Computed values

crystal, space group, case, theory, remark, result
AgTa(PO4)2, "C2/m, monoclinic", -, r2SCAN shifted to the HSE06 gap, -, "index of refraction along b at a wavelength of 589 nm 1.74; refractive index n for 589 nm light polarised at 39° to the c axis 1.76; n (λ = 589 nm, E at 30° to a) 1.77"
CsCaSb, P4/nmm, -, r2SCAN+rVV10, -, elastic constant C11 39.7 GPa; elastic constant C12 6.8 GPa; elastic constant C13 13.6 GPa; elastic constant C33 30.9 GPa; elastic constant C44 4.8 GPa; elastic constant C66 17.2 GPa
Li3RuO4, "P2/c, monoclinic", -, r2SCAN shifted to the HSE06 gap, -, direct absorption onset at α = 1 μm⁻¹ 2.84 eV; calculated onset energy in excess of the band gap Eg 0.02 eV; direct absorption onset at α = 10 μm⁻¹ 2.90 eV; direct optical absorption coefficient α at λ = 589 nm 0.00 per μm; ideal solar conversion efficiency of a 0.5 micron thick PV cell without phonon-assisted absorption 6.5 %
Pd(100) contact to CdZnTe2(001) [zincblende (100)], -, -, r2SCAN+rVV10 with HSE06 band edges, this method failed a lab check: a barrier's change between two metals on one substrate, n-SBH 0.696 eV; p-SBH 0.833 eV
La2Al3, Cmce, -, r2SCAN, -, intensity reflection coefficient at 450 nm 58 %; intensity reflection coefficient at 550 nm 62 %; intensity reflection coefficient at 633 nm 57 %; intensity reflection coefficient at 650 nm 57 %
K2Cu3Ge5O14, "P-1, triclinic", -, Boltzmann equation in r2SCAN+U, -, "proportion of κ_lat due to intermode phonon tunnelling at 300 K (Boltzmann transport, r²SCAN+U) 21.00 %; r2SCAN+U BTE mode-averaged phonon linewidth normalized by frequency at 300 K 3.50 %"
NbGa3(112) with a monoclinic MoO2(10-1) overlayer, -, -, r2SCAN+rVV10, -, work of interfacial separation 1.65 J/m^2; minimum interfacial distance 1.88 Å; contact potential across the interface 1.95 eV
Mn2Fe4SiGe, "P4/mmm, tetragonal", -, PBEsol, -, wavenumber of the lowest-lying optical phonon at the Brillouin zone centre (negative if imaginary) 157.0 1/cm
cubic perovskite BaZrO3, -, hole transport, r2SCAN + SOC, -, peak thermoelectric power factor per relaxation time at 300 K 34 ×10¹⁰ W/(m K² s); peak thermoelectric power factor per relaxation time at 600 K 67 ×10¹⁰ W/(m K² s); peak thermoelectric power factor per relaxation time at 900 K 93 ×10¹⁰ W/(m K² s)
PdSiSeS2, "C2/m, monoclinic", at 300 K, r2SCAN+rVV10, -, grain-interior phonon thermal conductivity parallel to a at 100 nm grain size 0.96 W/m-K; grain-interior phonon thermal conductivity parallel to b at 100 nm grain size 22 W/m-K; lattice thermal conductivity κL of an individual 100 nm crystallite along the c axis 0.91 W/m-K
Si2ON2, Cmc21, interstitial O, r2SCAN with HSE06 band edges, further charges may be stable, zero-phonon line energy E_ZPL for capture of an electron by the defect with charge 0 3.53 eV; Franck–Condon relaxation energy on electron trapping by the 0 charge state 3.79 eV
CaAgCuSi2, "I-4m2, tetragonal", -, AM05, without LO-TO splitting, highest optical phonon frequency at Γ 442 1/cm
LiYbAlF6, "P-31c, trigonal", -, r2SCAN, -, EFG Vzz (Li) 0.00 ×10²¹ V/m²; EFG Vzz (Al) 0.081 ×10²¹ V/m²; EFG asymmetry parameter η at the Al site 0.00; abs(CQ) for Al 0.289 MHz; Al NQR frequency ν_NQR (highest line) 0.087 MHz; EFG Vzz (F) 6.02 ×10²¹ V/m²
SrCo2(PO4)2, "P-1, triclinic", -, r2SCAN+U, -, shear modulus 41.0 GPa; elastic modulus (E) 106 GPa; negative ratio of transverse to axial strain 0.30; crystallographic density Dx 4.26 g/cc; bulk modulus under hydrostatic loading 82.5 GPa; elastic anisotropy index Aᵁ 0.71
Mg4CdS5, R3m, -, PET-MAD-S 1.6 (machine-learned potential), -, volume per atom 23 A^3/atom
HfRh2Ag, P4/mmm, -, r2SCAN, -, mean Bader basin volume V_Bader of Hf 12.4 Å³; mean Bader basin volume V_Bader of Rh 17.4 Å³; mean Bader basin volume V_Bader of Ag 15.8 Å³
Ca2MgIr4Ge3, "P-4m2, tetragonal", "(001) surface plane, Ca termination above Ir", r2SCAN, -, E_vac − EF 2.7 eV
CsHf2(PO4)3, "R-3c, rhombohedral", at 600 K, r2SCAN, -, frequency ω at which the normalized cumulative κL of 100 nm grains reaches 50% 64 1/cm; frequency ω at which the normalized cumulative κL of 100 nm grains reaches 90% 202 1/cm
Ti3MoC3, "Cmcm, orthorhombic", -, r2SCAN, -, shear modulus 158 GPa; elastic modulus (E) 391 GPa
Y2Co2Ag, "Cmmm, orthorhombic", -, r2SCAN, -, TN 762 K; MFA critical temperature Tc 1520 K; asymptotic Curie temperature 1110 K; spin wave (SW) bandwidth WSW 1370 meV; largest spin-wave velocity 100 km/s
AuBiCo6In4, "P3m1, trigonal", -, PBEsol+DMFT, -, highest long-lived on-site d-electron moment in the paramagnetic (PM) phase 1.781 μB; max. instantaneous d moment 1.941 μB
HfRu5Ga4, "P4/mmm, tetragonal", -, r2SCAN, -, electron occupation of the 4p subshell per gallium atom 2.0; centre of gravity of the occupied Ga 4p states with respect to the Fermi energy -3.83 eV
TaFeAl2, Pmm2, -, r2SCAN, -, volume per atom 14 A^3/atom
Sc4Pd2AgGa, "R-3m, rhombohedral", -, r2SCAN, -, unscreened plasma energy of the conduction electrons 4.49 eV; smallest principal value of unscreened ħω_p 4.27 eV; ħω of the lowest plasmon 12.43 eV; plasmonic quality factor −ε1/ε2 at 633 nm 0.28; absorptance averaged over the solar spectrum in the opaque limit 43 %; daylight transmittance of a 10 nm film 51 %